tetragonal W5Si3(110)/monoclinic HfO2(10-1) stack by r²SCAN+rVV10 (remark: this method failed a lab check: work of separation) → work of separation 2.09 J/m²
LiSc2TaN4 (lithium scandium tantalum nitride) (space group #11) by r2SCAN → energy of formation -1.71 eV/atom
Hf2VSe6 (space group C2/m) by LDA → density of states within about 0.2 eV of the Fermi level 0.550 states/eV per atom, spin polarisation near the Fermi level 79.77 %, largest spin moment on one atom 1.264 μB
hexagonal NbSe2(0001)/rhombohedral ZrCl2(0001) stack by r²SCAN+rVV10 (remark: this method failed a lab check: work of separation) → work of separation 0.374 J/m²
C2CoLi6NiO14P2 (space group #6) by r²SCAN+U → energy above hull 52 meV/atom, density 3.01 g/cm³
rock-salt magnesium selenide (space group #225), Li interstitial defect (Li(i)) by r²SCAN with HSE06 band edges → transition level above valence band (+1/0) 2.64 eV, transition level below conduction band (+1/0) 0.01 eV
Fm-3m Rh(100) on Fd-3m Ti2C(100) by r²SCAN+rVV10 → work of separation 4.85 J/m², shortest distance across 2.02 Å, contact potential 1.30 eV
Hf3P2 (space group Pnma), (001) surface, ending in half a plane of P over Hf by r2SCAN → surface energy 1.83 J/m2
Ag2Ta4O11 (silver tantalum oxide) (space group #167) by r2SCAN → energy above hull 0.0 meV/atom, cohesive energy 6.65 eV/atom, density 9.00 g/cm³, formation energy with spin-orbit coupling -2.593 eV/atom
YZr2N3 (yttrium zirconium nitride) (space group #139), (001)-plane biaxial strain: +1%, cell clamped out of plane by r2SCAN → lowest optical phonon at the zone centre (negative if imaginary) 174.9 cm⁻¹
Cs3GdO6Sb2 (space group #164) by r2SCAN → electron density of states mass 2.8 m_e, effective density of conduction states at 300 K 1.2e+20 per cm³, distance to the next conduction band of its spin 0.00 eV, distance to the conduction bottom of the other spin 0.03 eV, hole mass 1.1 m_e, hole density of states mass 0.69 m_e
WSi2N4 (space group P63/mmc) by r2SCAN → density 6.72 g/cm³, cohesive energy 6.31 eV/atom